Computed values

the Fe (110) (Im-3m)/TiC (100) (Fm-3m) interface, fit 2 was studied in r²SCAN+rVV10, where its interface separation energy equals 3.58 J/m², its smallest cross-interface atomic separation equals 1.99 Å and its work function of the film minus that of the substrate equals 0.463 eV.
Within r²SCAN+rVV10, the K2PdCl6 (110) (Fm-3m)/SnO2 (110) (P42/mnm) interface is found to have an interface separation energy of 0.414 J/m², a smallest cross-interface atomic separation of 2.37 Å and an interface dipole of -0.00962 eV.
Within r²SCAN+rVV10, Pnma Pt3Ge2(100) on Fm-3m Au(111) is found to have an interface separation energy of 2.55 J/m², a smallest cross-interface atomic separation of 2.67 Å and a work function of the film minus that of the substrate of -0.173 eV.
Within r²SCAN+rVV10, the Tb (10-10) (P63/mmc)/Pr2O3 (100) (Ia-3) interface (remark: this method failed a lab check: work of separation) is found to have an interface separation energy of 2.43 J/m².
the Sc2C (0001) (P-3m1)/Ba5Ta4O15 (0001) (P-3m1) interface was studied in r²SCAN+rVV10 (remark: this method failed a lab check: work of separation), where its interface separation energy equals 1.43 J/m².
Within r²SCAN+rVV10, the Li3NbO4 (110) (I-43m)/RbLaSe2 (10-11) (R-3m) interface is found to have an interface separation energy of 0.50 J/m², a smallest cross-interface atomic separation of 2.43 Å and an interface dipole of 0.30 eV.
Within r²SCAN+rVV10, Cmcm TaB(010) on F-43m GaN(100) (remark: this method failed a lab check: work of separation) is found to have an interface separation energy of 5.95 J/m².
the SnS2 (0001) (P-3m1)/InN (0001)A (P63mc) interface was studied in r²SCAN+rVV10, where its interface separation energy equals 1.06 J/m² and its smallest cross-interface atomic separation equals 1.57 Å.